First-principles data

Task: estimate the rVV10 result for NbWS2Te2 in P3m1.
Answer: cell volume (Z = 1) 139.6 Å³

Q: What does DFT-PBEsol give for Pb4CaSe2S3 in C2/m?
A: The volume of the unit cell (Z = 2) is 525.2 Å³.